DFT results

formula; method; remark; result
Al(100) deposited on CrB₄(101); r2SCAN+rVV10; -; "separation work 2.58 J/m^2; shortest interatomic distance across the interface 2.24 Å; contact potential -1.05 eV"
Au(001)/LaScO₃(100) (orthorhombic perovskite structure) interface; r2SCAN+rVV10; this method failed a lab check: a work of adhesion's change between two substrates; "ideal work of separation (W_sep) 0.96 J/m^2; interfacial work of adhesion (bounded above by 2γ of the metal) 0.96 J/m^2; equilibrium contact angle 108 degrees"
Mo₃Si(100) deposited on Hf(101̄0); r2SCAN+rVV10; -; "separation work 5.04 J/m^2; shortest interatomic distance across the interface 2.53 Å; contact potential 0.19 eV"
hexagonal MoS₂(0001) deposited on CuInS₂(101); r2SCAN+rVV10; -; "separation work 0.25 J/m^2; shortest interatomic distance across the interface 2.30 Å; interface dipole potential -0.23 eV"
hexagonal MoTe₂(0001) deposited on LaOBr(001); r2SCAN+rVV10; -; "separation work 0.243 J/m^2; shortest interatomic distance across the interface 3.86 Å; interface dipole potential 0.146 eV"
Cmcm Sr2Ta2O7(010) on Pnma Sb2Se3(100); r2SCAN+rVV10; -; "separation work 0.32 J/m^2; shortest interatomic distance across the interface 2.80 Å; interface dipole potential 0.15 eV"
Mg₃P₂(100) deposited on BiCuS₂(001); r2SCAN+rVV10; -; "separation work 0.876 J/m^2; shortest interatomic distance across the interface 2.13 Å; interface dipole potential -0.407 eV"
hexagonal Co(0001) deposited on CdF₂(111), lattice match 2; r2SCAN+rVV10; this method failed a lab check: work of separation; separation work 0.966 J/m^2
ThS₂(001) deposited on HfS₂(0001); r2SCAN+rVV10; -; "separation work 0.323 J/m^2; shortest interatomic distance across the interface 3.05 Å; interface dipole potential 0.388 eV"
Fm-3m Ir2P(110) on Fm-3m Fe3Si(110); r2SCAN+rVV10; -; "separation work 4.82 J/m^2; shortest interatomic distance across the interface 2.39 Å; contact potential 0.319 eV"
KCl(100) deposited on Bi₂GeTe₄(0001); r2SCAN+rVV10; -; "separation work 0.184 J/m^2; shortest interatomic distance across the interface 3.60 Å; interface dipole potential -0.300 eV"
Ge₂Sb₂Te₅(0001) deposited on TlI(001); r2SCAN+rVV10; -; "separation work 0.25 J/m^2; shortest interatomic distance across the interface 3.59 Å"